{"compound": "cubic AlV2Te4", "space_group": "Fd-3m", "method": "r²SCAN+rVV10", "unit cell volume [Å³]": 1510, "number of atoms in the cell": 56, "volume per atom [Å³]": 26.97}
{"compound": "tetragonal AgCu2", "space_group": "I4/mmm", "method": "HSE06", "unit cell volume (6 atoms) [Å³]": 83.94, "volume per atom [Å³]": 13.99}